r²SCAN run on Ni1 Pt1 Si2 (Pmc2_1, #26) finished: unit cell volume = 107.7 Å³, number of formula units Z = 2
EAM (force field) run on Pt3Al (I4/mcm) (remark: doubtful) finished: unit cell volume = 240.2 Å³, number of formula units Z = 4
MACE-MPA-0 (machine-learned potential) run on Pb4SSe3 (C2/m) finished: unit cell volume = 471.6 Å³, number of formula units Z = 2
PET-OMAD-S (machine-learned potential) run on Ag1 In1 S2 (Pmn2_1, #31) finished: unit cell volume = 193.4 Å³, number of formula units Z = 2
PET-OMat-S (machine-learned potential) run on B2 Fe1 Pt1 (Pmc2_1, #26) finished: unit cell volume = 75.61 Å³, number of formula units Z = 2
r²SCAN run on TlCu7Ga8O16 (P1) finished: unit cell volume (32 atoms) = 406.7 Å³, volume per atom = 12.71 Å³
PET-OMAD-S (machine-learned potential) run on Hg2 S1 Se1 (P3m1, #156) finished: unit cell volume = 108.1 Å³, number of formula units Z = 1
SG4 run on As2 Bi1 Ga4 P1 (P-42m, #111) finished: unit cell volume (Z = 1) = 191.1 Å³, volume per atom = 23.88 Å³
GGA-PBEsol run on Cd4 Mg1 S5 (Imm2, #44) finished: unit cell volume = 484.9 Å³, number of formula units Z = 2
GGA-PBEsol run on Cl1 I5 In2 K1 Sc1 (P1, #1) finished: unit cell volume (Z = 1) = 401.5 Å³, volume per atom = 40.15 Å³
MS1 run on Ba1 Cu1 Sb1 (P6_3/mmc, #194) finished: unit cell volume (6 atoms) = 174.4 Å³
r²SCAN run on Ag3 Ca1 Sr1 (Cmcm, #63) finished: unit cell volume (20 atoms) = 535.0 Å³